DFT results

V8Sn (R-3) / DFT-PBEsol / unit cell volume (hexagonal axes, Z = 3): 372.3 Å³
CsZnInCl6 (P312) / DFT-r2SCAN / unit cell volume (9 atoms): 287.7 Å³ / volume per atom: 31.97 Å³
ScPd5Ge (P4/mmm) / DFT-r2SCAN / unit cell volume (Z = 1): 111.4 Å³ / volume per atom: 15.92 Å³
Nb5Ni (P4/mmm) / PET-OMat-S (machine-learned potential) / unit cell volume (6 atoms): 102.6 Å³
cubic NaTaO3 (Pm-3m) / MACE-MPA-0 (machine-learned potential) / unit cell volume (5 atoms): 63.19 Å³
LiAcVN3 (Cmcm) / DFT-r2SCAN / unit cell volume: 295.2 Å³ / number of formula units Z: 4
RhCu3Al4 (P4/mmm) / MACE-MPA-0 (machine-learned potential) / unit cell volume: 105.8 Å³ / number of atoms in the cell: 8
NiMn2FeO6 (R3) / DFT-r2SCAN / unit cell volume (hexagonal axes, 30 atoms): 287.7 Å³
TiNb3C3 (R3m) / DFT-r2SCAN / unit cell volume (hexagonal axes): 257.9 Å³ / number of atoms in the cell: 21
Au3In2 (P-3m1) / vdW-DF-cx / unit cell volume (5 atoms): 105.9 Å³
C13H12Cl2N2OZn (P-1) / r2SCAN+rVV10 / unit cell volume: 681.4 Å³ / number of formula units Z: 2
spinel MgRh2O4 (Fd-3m) / DFT-r2SCAN / unit cell volume: 624.4 Å³ / number of formula units Z: 8
SmGdO2S (P3m1) / DFT-r2SCAN / unit cell volume (Z = 1): 87.25 Å³
Lu17PtAl6O36 (P1) / DFT-r2SCAN / unit cell volume: 738.0 Å³ / number of atoms in the cell: 60
AgIrS2 (P-3m1) / HISS / unit cell volume: 70.05 Å³ / number of atoms in the cell: 4 / volume per atom: 17.51 Å³
Sr2PdO3 (Immm) / DFT-PBEsol / unit cell volume (12 atoms): 177.7 Å³ / volume per atom: 14.81 Å³